First-principles data

Crystal & Space group & System & Method & Result \\
\hline
Sr3Ti3O8 & Pmma & - & r2SCAN & volume 12.9 Å³/atom \\
orthorhombic Rh5NiTa2 & Pbam, #55 & - & r2SCAN & states at the Fermi level 0.64 per eV per atom \\
trigonal AlLa2I3 & P-3m1, #164 & wavelength: 555, thickness: 200 & r2SCAN & least plasma energy over polarisations 0.04 eV; ratio of the second-greatest to the greatest of the three principal plasma energies 1; reflectance at 555 nm 17 %; plasmonic quality −ε1/ε2 at 555 nm 0.00; lightness L* 50; redness a* 13 \\
tetragonal Ga2CuAsTe2 & I-4m2, #119 & carbon dopant on an arsenic site, at the chemical potential limit most favorable to the defect & r2SCAN+rVV10 with HSE06 band edges & formation energy with Fermi level in mid gap 1.86 eV \\